At the PET-OMat-S (machine-learned potential) level, Co3TaTi4 [No. 123] (-0.8% uniaxial strain parallel to [110]) shows a lowest zone-center optical phonon frequency (negative if imaginary) of 64.78 cm^-1.
According to hybrid DFT (HSE06), Zr2N2Se [No. 194] (P = 4 GPa) has a lowest zone-center optical phonon frequency (negative if imaginary) of 77.84 cm^-1.
According to HSEsol, YScCu2 [P4/mmm] has a lowest zone-center optical phonon frequency (negative if imaginary) of 103.1 cm^-1.
According to DFT (r2SCAN), SrNa2Se2 [No. 164] has a lowest zone-center optical phonon frequency (negative if imaginary) of 91.67 cm^-1.
At the vdW-DF3-opt1 level, SnRh3 [No. 221] shows a lowest zone-center optical phonon frequency (negative if imaginary) of 123.5 cm^-1.
At the SevenNet-0 (machine-learned potential) level, InCo2Zn [No. 123] (remark: doubtful: it relaxed to a cell whose proportions differ from the given one's by over 8%) shows a lowest zone-center optical phonon frequency (negative if imaginary) of 74.40 cm^-1.
According to Tersoff (force field), SiGe [Imm2] (-1.6% biaxial strain in the (001) plane) has a lowest zone-center optical phonon frequency (negative if imaginary) of 185.5 cm^-1.
At the DFT (PBEsol) level, Ba2Mg2Sb2O [P63/mmc] shows a lowest zone-center optical phonon frequency (negative if imaginary) of 41.14 cm^-1, an average lattice thermal conductivity at room temperature of 2.956 W/m·K, an in-plane (⊥ c) lattice thermal conductivity at room temperature of 3.183 W/m·K, a lattice thermal conductivity in the c direction at room temperature of 2.503 W/m·K and an average κ_L at room temperature (isotopically pure) of 2.986 W/m·K.
According to DFT (r2SCAN), L12 CrCo3 [Pm-3m] has a lowest zone-center optical phonon frequency (negative if imaginary) of 216.9 cm^-1.
According to DFT (r2SCAN), monoclinic AlNbO4 [C2/m] (+1.5% uniaxial strain along [010]) has a lowest zone-center optical phonon frequency (negative if imaginary) of 117.2 cm^-1, an ε_∞ (isotropic average) of 3.906 and an isotropically averaged refractive index n(λ → ∞) of 1.976.
At the SevenNet-0 (machine-learned potential) level, ordered GeS0.25Se0.75 [No. 47] shows a lowest zone-center optical phonon frequency (negative if imaginary) of -175.2 cm^-1.
At the r2SCAN+D3(BJ) level, GaVO4 [I41/a] (remark: doubtful: it relaxed to a cell whose proportions differ from the given one's by over 8%) shows a lowest zone-center optical phonon frequency (negative if imaginary) of 76.42 cm^-1, an ε_∞ (isotropic average) of 4.414, an isotropically averaged refractive index n(λ → ∞) of 2.101 and an optical anisotropy Δn (n_e − n_o) of -0.309.
At the DFT (r2SCAN) level, RhAsTe [No. 29] shows a lowest zone-center optical phonon frequency (negative if imaginary) of 107.5 cm^-1, an average lattice thermal conductivity at room temperature of 16.95 W/m·K and an average κ_L at room temperature (isotopically pure) of 17.70 W/m·K.
According to DFT (PBEsol), TaZr2Mg [No. 65] has a lowest zone-center optical phonon frequency (negative if imaginary) of 17.43 cm^-1.
At the HSEsol level, AlAuZr [No. 194] (+3% uniaxial strain parallel to [11-20]) shows a lowest zone-center optical phonon frequency (negative if imaginary) of -96.00 cm^-1.
According to hybrid DFT (HSE06), Ti2Si5C7 [R3m] has a lowest zone-center optical phonon frequency (negative if imaginary) of 58.03 cm^-1.
At the PET-OMat-S (machine-learned potential) level, cubic BAs ((110) biaxial strain, ε = +2%) shows a lowest zone-center optical phonon frequency (negative if imaginary) of 653.9 cm^-1, an average lattice thermal conductivity at room temperature of 950.4 W/m·K and an average κ_L at room temperature (isotopically pure) of 1078 W/m·K. When unstrained BAs (zincblende, F-43m) is measured, the thermal conductivity is 1300 W/(m K) (single crystal, 298 K).
According to DFT (r2SCAN), Hg5SeTe4 [Imm2] has a lowest zone-center optical phonon frequency (negative if imaginary) of 15.49 cm^-1.
According to MACE-MPA-0 (machine-learned potential), ordered Co2Hf0.5Zr0.5Si2 [No. 65] has a lowest zone-center optical phonon frequency (negative if imaginary) of 72.31 cm^-1.
According to SevenNet-l3i5 (machine-learned potential), MnAuS2 [No. 166] has a lowest zone-center optical phonon frequency (negative if imaginary) of 85.04 cm^-1.
According to DFT (r2SCAN), BaBiO2Cl [I4mm] has a lowest zone-center optical phonon frequency (negative if imaginary) of 75.48 cm^-1, an ε_∞ (isotropic average) of 4.309, an isotropically averaged refractive index n(λ → ∞) of 2.076 and an optical anisotropy Δn (n_e − n_o) of -0.226.
At the DFT (r2SCAN) level, ordered Zn0.5Cd0.5I2 [No. 17] shows a lowest zone-center optical phonon frequency (negative if imaginary) of 24.35 cm^-1, an ε_∞ (isotropic average) of 3.919 and an isotropically averaged refractive index n(λ → ∞) of 1.980.
According to DFT (PBEsol), Sr2ScRuO6 [Fm-3m] (remark: not the ground state) has a lowest zone-center optical phonon frequency (negative if imaginary) of -122.8 cm^-1.
According to MACE-MPA-0 (machine-learned potential), hexagonal ZnTe [No. 186] (under biaxial strain of +3% in the (11-20) plane, other dimensions fixed) has a lowest zone-center optical phonon frequency (negative if imaginary) of 46.16 cm^-1.